First-principles data

| compound | space group | method | remark | result |
|---|---|---|---|---|
| Mg2TiO4 | Pnma | r2SCAN | - | volume of the unit cell 312.2 Å³; number of formula units Z 4 |
| ScCu14Al | Amm2 | r2SCAN | - | volume of the unit cell (Z = 2) 390.4 Å³ |
| NaHF2 | R-3m | r2SCAN | - | volume of the unit cell (hexagonal axes) 137.1 Å³; number of formula units Z 3; volume per atom 11.43 Å³ |
| MgLa3O | Pm-3m | PBEsol | - | volume of the unit cell (5 atoms) 128.3 Å³ |
| CdHgSe2 | P-4m2 | rSCAN | - | volume of the unit cell 117.1 Å³; number of atoms in the cell 4 |
| Ca3PBr3 | Pm-3m | PET-MAD-S 1.6 (machine-learned potential) | - | volume of the unit cell 202.0 Å³; number of formula units Z 1 |
| GdCo4Ni | Cmmm | PBEsol | - | volume of the unit cell (12 atoms) 159.1 Å³; volume per atom 13.26 Å³ |
| MoAl2 | I4/mmm | PBEsol | - | volume of the unit cell (6 atoms) 90.73 Å³ |
| Li2CuSn | F-43m | LDA | - | volume of the unit cell (16 atoms) 232.5 Å³ |
| Pr5Pd2Bi | I4/mcm | r2SCAN+rVV10 | - | volume of the unit cell (32 atoms) 923.8 Å³ |
| Tl2HfF6 | P-3m1 | r2SCAN+rVV10 | - | volume of the unit cell (9 atoms) 149.3 Å³ |
| YZrB4 | Immm | SevenNet-0 (machine-learned potential) | - | volume of the unit cell 133.0 Å³; number of formula units Z 2 |
| SnGe5SeTe5 | Pm | r2SCAN | - | volume of the unit cell (12 atoms) 337.6 Å³ |
| PaSiSe | P4/nmm | r2SCAN | - | volume of the unit cell (6 atoms) 129.8 Å³ |
| Pb3Si5 | Amm2 | PBEsol | - | volume of the unit cell (Z = 2) 423.3 Å³ |
| BN (boron nitride) | Fmm2 | rev-vdW-DF2 | - | volume of the unit cell (Z = 4) 71.58 Å³ |
| Bi2GaO5 | Cc | HSE06 | - | volume of the unit cell (Z = 8) 981.8 Å³ |
| ZrCoNiZn | I-4m2 | SevenNet-0 (machine-learned potential) | doubtful | volume of the unit cell 112.4 Å³; number of formula units Z 2 |
| Al5Ga3P4As4 | P1 | r2SCAN | - | volume of the unit cell 279.1 Å³; number of atoms in the cell 16 |
| LaLiAuAg | R3m | HSE03 | - | volume of the unit cell (hexagonal axes, Z = 3) 273.9 Å³; volume per atom 22.82 Å³ |
| KSe (dipotassium diselenide) | P63/mmc | r2SCAN | - | volume of the unit cell 272.8 Å³; number of atoms in the cell 8 |
| Ba2Sr3Cl9 | C2 | r2SCAN | - | volume of the unit cell 895.7 Å³; number of formula units Z 2 |
| W2CoNi | Pmmm | r2SCAN | - | volume of the unit cell 51.83 Å³; number of atoms in the cell 4 |
| NbRh3Bi12 | R-3 | r2SCAN | - | volume of the unit cell (hexagonal axes, 48 atoms) 1423 Å³; volume per atom 29.65 Å³ |
| Co5Rh | Pmm2 | r2SCAN | - | volume of the unit cell (12 atoms) 136.2 Å³ |
| LaY3BiTe3 | Pm-3m | r2SCAN | - | volume of the unit cell 249.4 Å³; number of atoms in the cell 8; volume per atom 31.18 Å³ |
| Hf2NbSe3Te3 | P3m1 | r2SCAN+rVV10 | - | volume of the unit cell (9 atoms) 240.1 Å³ |
| pyrite-type PtP2 | Pa-3 | r2SCAN | - | volume of the unit cell 187.4 Å³; number of formula units Z 4 |
| Au2O(SO4) | Cmme | r2SCAN+rVV10 | - | volume of the unit cell 452.2 Å³; number of formula units Z 4 |
| AuTa | P4/mmm | LDA | - | volume of the unit cell 33.41 Å³; number of formula units Z 1; volume per atom 16.71 Å³ |
| Ag4Mn3Te8 | R-3m | r2SCAN+rVV10 | - | volume of the unit cell (hexagonal axes) 1194 Å³; number of atoms in the cell 45 |
| Mo3CuAl4 | P4/mmm | PET-OMAD-S (machine-learned potential) | - | volume of the unit cell 115.6 Å³; number of atoms in the cell 8; volume per atom 14.45 Å³ |